First-principles data

Ni<sub>2</sub>Si<sub>0.375</sub>Ge<sub>0.625</sub>O<sub>4</sub> [Fd-3m, #227], random substitutional alloy
functional: r2SCAN+U
average sphere-integrated spin moment magnitude per Ni atom: 1.70 μ_B
average sphere-integrated spin moment magnitude per O atom: 0.07 μ_B

PtGeSe [Pca21], Ge vacancy, in the growth that favours it most
functional: r2SCAN with HSE06 band edges
E<sub>form</sub> at the VBM (q = +2): 0.49 eV
E<sub>form</sub> at the VBM (q = +1): 1.18 eV
E<sub>form</sub> at the VBM (q = 0): 2.03 eV

BeHg<sub>4</sub>Se<sub>5</sub> [I-4, #82], vanadium-for-mercury substitution, under the most favorable growth conditions for the defect
functional: r2SCAN+rVV10 with HSE06 band edges
remark: further charges may be stable
formation energy with the Fermi level at midgap: 0.48 eV

Nb<sub>4</sub>Ti [R-3m, #166]
functional: HSE
bulk modulus K: 167 GPa

Hf<sub>2</sub>In<sub>3</sub>N<sub>3</sub>Ti<sub>4</sub> [C2/c, #15]
functional: r²SCAN
enthalpy of formation: -1.18 eV atom⁻¹

Fe<sub>3</sub>Ir<sub>5</sub> [Cmmm, #65]
functional: r²SCAN
Fe-site μ<sub>spin</sub> magnitude (incl. SOC): 3.19 μ_B

La6RuIr2 [P21/c]
functional: r²SCAN
d<sub>NN</sub>(La–Ru): 2.75 Å
d<sub>NN</sub>(La–Ir): 2.86 Å

RhSb<sub>2</sub>Zr<sub>6</sub> [P-62m, #189]
functional: r²SCAN
ε<sub>2</sub>^inter(0.5 eV): 48
ε<sub>2</sub>^inter(0.75 eV): 37
ε<sub>2</sub>^inter(1 eV): 30
ε<sub>2</sub>^inter(1.25 eV): 34
ε<sub>2</sub>^inter(1.5 eV): 34
ε<sub>2</sub>^inter(2 eV): 21

Ti4ZnN2 [Cmcm]
functional: r²SCAN
average partial charge on titanium by Bader partitioning: 1.35 e
average partial charge on zinc by Bader partitioning: -1.56 e
average partial charge on nitrogen by Bader partitioning: -1.91 e

silver gallium ditelluride (AgGaTe<sub>2</sub>) [R3m, #160]
functional: r2SCAN+rVV10
shear modulus: 10.8 GPa
modulus of elasticity: 30.0 GPa
ν: 0.39
ρ: 5.85 g/cm3
hydrostatic bulk modulus: 46.3 GPa
universal anisotropy factor A<sub>U</sub>: 1.5
observed: AgGaTe2 (chalcopyrite, I-42d): density = 5.96 g/cm³, bulk modulus = 35.7 GPa

ReAl12 [Im-3]
functional: r²SCAN
remark: metallic, and in good metals electrons carry most of the heat
Pugh's ductility index (B/G): 1.23
compressional wave velocity: 7.37 km s⁻¹
transverse elastic wave velocity v<sub>t</sub>: 4.60 km s⁻¹
average sound speed v<sub>avg</sub>: 5.07 km s⁻¹
Debye temperature: 598 K
lower limit of lattice thermal conductivity: 1.4 W m-1 K-1

Li<sub>3</sub>PuS<sub>3</sub> [R-3, #148]
functional: HSE
calculated band gap: 2.37 eV

InO<sub>5</sub>PV [P-1, #2]
functional: r2SCAN+U
magnetization M: 0.00 Bohr magnetons per atom

ordered SnS₀.₂₅Se₀.₂₅Te₀.₅ [P4/mmm, no. 123], lattice parameters set to Ge₄SSeTe₂ values
functional: vdW-DF-C09
electronic DOS in a window of about ±0.2 eV centered on the Fermi energy: 0.110 states/eV per atom

6H-perovskite Ba<sub>3</sub>Ir<sub>2</sub>O<sub>9</sub>Zr
functional: r²SCAN
averaged Ba self-IFC: 89 N/m
averaged Zr self-IFC: 319 N/m
averaged Ir self-IFC: 654 N/m
averaged O self-IFC: 187 N/m

Ni2O(PO4) [Pnma]
functional: r2SCAN+U
enthalpy of formation: -1.73 eV atom⁻¹